Compound & Symmetry & Functional & Computed E$_{g}$,dir − E$_{g}$ (G0W0+SOC) [eV] \\
\hline
HfTi2O6 & C2/m & G0W0@r2SCAN (with r2SCAN's spin-orbit coupling added) & 0.15 \\